Computed values

PrPt2In6Sn [I4/mmm], (103) surface by RPBE => surface energy σ 0.58 J m⁻²
wurtzite aluminum nitride [P6₃mc], complex formed by Si replacing Al and Hf replacing Al by r2SCAN (remark: the host may rearrange around Hf_Al–Si_Al(-2)) => Eb (positive if bound) for (Hf_Al-Si_Al)′′ formed from Hf_Al′ + Si_Al′ 1.56 eV